{"compound": "La₃BiO₇", "space_group": "Cmcm, orthorhombic", "system": "Ba at the La position (BaLa) (7-fold site), sublattice concentration 1/12", "method": "r²SCAN+D3(BJ)", "remark": "doubtful: it includes the strain energy of another functional's geometry", "ΔE_sub [eV]": 4.58}